crystal  symmetry  functional  result
K3Sc3Te5Se  Cm  r2SCAN  volume of the unit cell 756.4 Å³; number of formula units Z 2
Pd$_3$ScAl$_2$  P4/mmm  r²SCAN+SOC  volume of the unit cell 92.10 Å³; number of atoms in the cell 6; volume per atom 15.35 Å³
PtSnS$_2$Te$_2$  P2/m  LDA  volume of the unit cell (6 atoms) 141.7 Å³
Ag2CdI4  I-42m  BEEF-vdW  volume of the unit cell (14 atoms) 584.6 Å³; volume per atom 41.76 Å³
WSi$_2$N$_4$  P6$_3$/mmc  r²SCAN+rVV10  volume of the unit cell 142.8 Å³; number of formula units Z 2
Gd$_8$K$_8$O$_{13}$N$_3$H$_3$  R$\bar{3}$m  r2SCAN  volume of the unit cell (hexagonal axes) 3305 Å³; number of formula units Z 6
Bi$_3$AsTe$_6$  R3m  r²SCAN+rVV10  volume of the unit cell (hexagonal axes) 997.0 Å³; number of atoms in the cell 30; volume per atom 33.23 Å³
TlNa$_3$GeO$_4$  P2$_1$2$_1$2$_1$  LDA  volume of the unit cell 584.3 Å³; number of atoms in the cell 36
Zn$_2$MgBe$_2$O$_5$  Cm  CHGNet 0.3.0 (machine-learned potential)  volume of the unit cell (Z = 2) 198.4 Å³
Cd$_5$ZnO$_6$  P31m  r2SCAN  volume of the unit cell (12 atoms) 185.1 Å³; volume per atom 15.42 Å³
PtPdSi  P4/nmm  r2SCAN  volume of the unit cell (6 atoms) 90.29 Å³; volume per atom 15.05 Å³
VSiGe  P3$_2$12  PBEsol  volume of the unit cell 119.8 Å³; number of atoms in the cell 9
TaCoNi2  I-4m2  r2SCAN  volume of the unit cell (8 atoms) 95.55 Å³
Bi2MgSe4  Imma  r2SCAN  volume of the unit cell (28 atoms) 765.0 Å³
potassium tetrahydrogallate  F$\bar{4}$3m  HSE06  volume of the unit cell (Z = 4) 404.1 Å³; volume per atom 16.84 Å³
CaCdCu4O6  P21/m  PBEsol  volume of the unit cell 285.8 Å³; number of atoms in the cell 24; volume per atom 11.91 Å³
TiZrSr$_2$O$_6$  P4/mmm  MACE-MPA-0 (machine-learned potential)  volume of the unit cell 134.9 Å³; number of atoms in the cell 10
Zr$_3$As$_4$  I$\bar{4}$3d  HSE06  volume of the unit cell (28 atoms) 536.5 Å³; volume per atom 19.16 Å³
wurtzite silver monobromide  -  LDA  volume of the unit cell (4 atoms) 110.3 Å³; volume per atom 27.56 Å³
Ti2CN  Pnnm  HSEsol  volume of the unit cell (Z = 2) 76.04 Å³
La4Cu3MoO12  P63/mmc  r²SCAN+U  volume of the unit cell 599.6 Å³; number of formula units Z 2
AlPb$_3$La$_{12}$  P4/mmm  PBEsol  volume of the unit cell 488.9 Å³; number of formula units Z 1
NaNiSe2  C2/c  PBEsol  volume of the unit cell 330.5 Å³; number of atoms in the cell 16
iron monoselenide  Cmme  rev-vdW-DF2  volume of the unit cell 146.7 Å³; number of atoms in the cell 8